Simulation summary

When Ca$_8$Ag$_2$Au [C2/m] is calculated with DFT-r2SCAN, the colour CIELAB (L*) is 88, the colour CIELAB (a*) is -1, the colour CIELAB (b*) is 5 and the colour CIELAB (C*) is 5.

We ran r2SCAN + spin-orbit coupling on Cu$_2$BeGeS$_4$ [I$\bar{4}$2m] (remark: The undoped crystal's own electrons and holes change the coefficient by 10 μV/K or more up to 10¹⁸ per cm³ at 600 K and up to 10¹⁹ at 900 K, and the second set's often at heavier doping and lower temperature too. Those values, of which some even have their sign reversed, hang on the gap, and on giving electrons and holes the same relaxation time. r2SCAN usually makes a gap too narrow. HSE06 gives these bands a gap of 1.53 eV) and found that its undoped Seebeck coefficient (600 K) is -175 μV/K and its undoped Seebeck coefficient (900 K) is -138 μV/K.

When Ag$_3$Zn$_6$Ga$_2$BO$_{12}$ [I222] is calculated with DFT-HSE06, the computed band gap is 1.68 eV.

We ran DFT-r2SCAN on Ba$_2$InGa [Amm2] and found that its reflectance (450 nm) is 43 %, its reflectance (550 nm) is 46 %, its reflectance (633 nm) is 47 % and its reflectance (650 nm) is 48 %.

We ran r2SCAN+rVV10 on W$_2$MoTe$_4$Se$_2$ [P3m1] and found that its electrons per atom (filled shells, W 5d) is 5.1, its band centre from the valence band top (filled shells, W 5d) is -2.89 eV, its electrons per atom (filled shells, Mo 4d) is 5.5, its band centre from the valence band top (filled shells, Mo 4d) is -2.36 eV, its electrons per atom (filled shells, Te 5s) is 1.8 and its band centre from the valence band top (filled shells, Te 5s) is -11.38 eV.

When La on Zr's site next to N on O's site in ZrSiO4 [I41/amd] is calculated with PBE0, the transition level above valence band (+1/0) is 1.88 eV, the transition level above valence band (0/-1) is 2.45 eV and the transition level above valence band (-1/-2) is 3.31 eV.

We ran r2SCAN+rVV10 on Cs3Pm2ErTe6 [C2/m, monoclinic] and found that its distance to the next valence band is 0.00 eV.

We ran rVV10 on a 2D sheet of NbSe$_2$IBr [P$\bar{1}$] (1 monolayer) and found that its cleavage energy is 0.32 J/m2.

We ran DFT-r2SCAN on Y$_2$Pd$_4$P$_3$ [I$\bar{4}$m2] and found that its bulk modulus is 137 GPa.

When ScNi2Al [P63/mmc] is calculated with MACE-MPA-0 (machine-learned potential), the lowest optical phonon at the zone centre (negative if imaginary) is 97.27 cm⁻¹.

We ran DFT-PBEsol on SrHfO$_3$ [Cmcm] (+2% (001) biaxial strain, out-of-plane dimension fixed) and found that its energy relative to the unstrained cell is 12.43 meV/atom and its mean in-plane stress, positive in tension is 7.100 GPa.

Experiment gives Cu2O (cuprite, Pn-3m) at ambient pressure a band gap of 2.0 eV. We ran rSCAN on Cu2O [Pn-3m] (at 2 GPa) and found that its computed band gap is 0.80 eV.

When CsMnVF$_6$ [P$\bar{3}$1c] is calculated with SevenNet-0 (machine-learned potential), the volume is 19.9 Å³/atom.

We ran DFT-r2SCAN on Rb10SrSn12 [I-43m] and found that its mean on site force constant (Rb) is 20 N/m, its mean on site force constant (Sr) is 77 N/m and its mean on site force constant (Sn) is 69 N/m.

When holes in NaCuO [I4/mmm] is calculated with r2SCAN + spin-orbit coupling (remark: The holes are so heavy that they may hop rather than move in bands, which the calculation assumes), the Seebeck coefficient at 300 K (doping 1e+18 per cm³) is 723 μV/K, the Seebeck coefficient at 300 K (doping 1e+19 per cm³) is 525 μV/K, the Seebeck coefficient at 300 K (doping 1e+20 per cm³) is 333 μV/K and the Seebeck coefficient at 300 K (doping 1e+21 per cm³) is 169 μV/K.

We ran RPA@r2SCAN on TaNi$_2$Si$_2$ [I4/mmm] and found that its energy of formation is -0.41 eV/atom.

When Si$_2$H$_4$O$_2$SSe [Pc] (under an applied pressure of 1 GPa) is calculated with HSE06+D3, the longest distance from Si to its first shell of neighbours is 1.472 Å and the change in volume is -7.236 %.

We ran DFT-r2SCAN on Ti$_2$Rh$_3$Al [P$\bar{3}$m1] and found that its reflectance (450 nm) is 45 %, its reflectance (550 nm) is 46 %, its reflectance (633 nm) is 47 % and its reflectance (650 nm) is 47 %.

We ran r2SCAN + spin-orbit coupling on electrons in Nb2O5 [P21/m] and found that its Seebeck coefficient at 300 K (doping 1e+18 per cm³) is -614 μV/K, its Seebeck coefficient at 300 K (doping 1e+19 per cm³) is -416 μV/K, its Seebeck coefficient at 300 K (doping 1e+20 per cm³) is -224 μV/K and its Seebeck coefficient at 300 K (doping 1e+21 per cm³) is -64 μV/K.

We ran rSCAN on SrPd$_2$GaAl [I$\bar{4}$m2] and found that its volume is 20.2 Å³/atom.

We ran r2SCAN+rVV10 on GaAs(110) covered by Ni$_3$S$_2$(01$\bar{1}$2) (remark: this method failed a lab check: work of separation) and found that its work of separation is 1.87 J/m².

When BaGaO3 [P63/mmc] (no spin) is calculated with DFT-r2SCAN, the energy of formation is -2.12 eV/atom.

We ran DFT-r2SCAN on Sc4C2ON [I-4m2] and found that its volume is 11.9 Å³/atom.

We ran r2SCAN+U+rVV10 on W$_2$O$_3$I$_4$ [P2/m] and found that its computed band gap with spin-orbit coupling is 0.00 eV.

We ran DFT-r2SCAN on ZrCrB$_4$ [Cmmm] and found that its shear modulus is 224 GPa, its Young's modulus is 517 GPa, its Poisson ratio is 0.15, its density is 5.70 g/cm³, its hydrostatic bulk modulus is 246 GPa and its universal anisotropy index is 0.07.

When KAg$_3$HfS$_4$ [P$\bar{4}$3m] is calculated with r2SCAN+rVV10, the electrons per atom (filled shells, K 3p) is 6.0, the band centre from the valence band top (filled shells, K 3p) is -13.37 eV, the electrons per atom (filled shells, Ag 4d) is 9.8, the band centre from the valence band top (filled shells, Ag 4d) is -3.28 eV, the electrons per atom (filled shells, Hf 5d) is 3.0 and the electrons per atom (filled shells, S 3p) is 4.8.

When a N substitutional on O in Na$_{14}$Cd$_2$O$_9$ [P$\bar{3}$] (6g site at (0.04, 0.69, 0.66)) is calculated with r2SCAN with HSE06 band edges, the emission width at 300 K (hole capture at charge -1) is 0.48 eV.

We ran DFT-HSE06 on the (001) surface of PbCl2-type BaBrCl [Pnma] (ending in Cl over Ba, from the bulk band edges) and found that its surface ionization energy is 6.93 eV.

When Rb6AuI2Br3 [C2/m] is calculated with r2SCAN+rVV10, the hole mass (along b) is 1.9 m_e.

When p-type carriers in Ba$_4$Ti$_3$O$_{10}$ [I4/mmm] is calculated with HSE06 + spin-orbit coupling, the Seebeck coefficient at 300 K (doping 1e+18 per cm³) is 643 μV/K, the Seebeck coefficient at 300 K (doping 1e+19 per cm³) is 447 μV/K, the Seebeck coefficient at 300 K (doping 1e+20 per cm³) is 268 μV/K and the Seebeck coefficient at 300 K (doping 1e+21 per cm³) is 151 μV/K.

We ran DFT-r2SCAN on Ni$_2$TeSe [Cm] and found that its plasma frequency is 3.19 eV, its rms Fermi velocity is 3.63 ×10⁵ m/s, its resistivity times mean free path is 18.1 ×10⁻¹⁶ Ω m², its lowest plasma frequency is 1.82 eV, its highest plasma frequency is 4.70 eV and its resistivity times mean free path along best axis is 8.72 ×10⁻¹⁶ Ω m².

When n-type carriers in Na$_2$PdF$_4$ [P2$_1$/c] is calculated with HSE06 + spin-orbit coupling (remark: The electrons are so heavy that they may hop rather than move in bands, which the calculation assumes), the Seebeck coefficient at 300 K (doping 1e+18 per cm³) is -856 μV/K, the Seebeck coefficient at 300 K (doping 1e+19 per cm³) is -658 μV/K, the Seebeck coefficient at 300 K (doping 1e+20 per cm³) is -459 μV/K and the Seebeck coefficient at 300 K (doping 1e+21 per cm³) is -258 μV/K.